Calculated properties

With HSE06, we obtain for Ni4Cu3 in I4/mmm, No. 139 ((001) in-plane biaxial strain of +0.75%) a calculated energy band gap of 0.00 eV. Calculations on BaSrPd in C2/m with r2SCAN+rVV10 yield a maximum ρλ over the transport axes of 57.0 ×10⁻¹⁶ Ω m². Calculations on CsRbLa2O4 in P-6m2, No. 187 with optB88-vdW yield a heat of formation of -3.00 eV atom⁻¹. Calculations on Ba3Ho2Cu2PtO10 in C2/m, No. 12 with r2SCAN yield a C46 of -1.9 GPa.